Simulation summary

RPA@r2SCAN run on MoS2Se2Sn (#187) finished: E_f = -0.49 eV/atom